Calculated properties

## cubic Mg6SnO8 (Fm-3m), -1.5% biaxial strain parallel to (001)
rigid-ion Morse (force field) results
E_strain: 3.590 meV atom⁻¹
mean in-plane stress σ∥ (positive = tensile): -3.739 GPa

## rhombohedral Cd5SSeTe3 (R3m), +3% biaxial strain parallel to (0001)
r²SCAN results
E_strain: 12.48 meV atom⁻¹
mean in-plane stress σ∥ (positive = tensile): 2.162 GPa

## 21H-SiC (P3m1), +3% biaxial strain in the (0001) plane
EDIP (force field) results
E_strain: 28.28 meV atom⁻¹
mean in-plane stress σ∥ (positive = tensile): 14.05 GPa

## tetragonal AgPbSeF (P4/nmm), -1.5% biaxial (001) strain at constant perpendicular cell length
r2SCAN+rVV10+SOC results
E_strain: 4.739 meV atom⁻¹
mean in-plane stress σ∥ (positive = tensile): -2.649 GPa